Calculated properties

rhombohedral Mo3As2P (space group R32); LDA; cell volume V (hexagonal axes, Z = 3): 269.9 Å³; volume per atom: 15.00 Å³
rhombohedral ordered Sr3Sb1.5P0.5 (space group R-3c); r²SCAN+rVV10; unit-cell volume (hexagonal axes, 60 atoms): 2150 Å³
CdAuF5 (space group P-1); PBEsol (remark: doubtful); conventional cell volume (7 atoms): 115.8 Å³
trigonal ordered Ba0.5Sr0.5In2O4 (space group P-31m); SG4; volume of the unit cell (14 atoms): 245.7 Å³; volume per atom: 17.55 Å³
rhombohedral Ga3Al2P4Sb (space group R3m); MACE-MPA-0 (machine-learned potential); unit cell volume (hexagonal axes): 668.6 Å³; number of formula units Z: 3; volume per atom: 22.29 Å³
rhombohedral antimony tritelluride (space group R-3m); PBE+D3(BJ); cell volume (hexagonal axes, Z = 3): 470.0 Å³; volume per atom: 31.33 Å³
hexagonal SrCuP (space group P63/mmc); PBEsol; unit cell volume: 120.2 Å³; number of formula units Z: 2
FeW2O6 (space group Immm); r2SCAN; unit cell volume (36 atoms): 421.6 Å³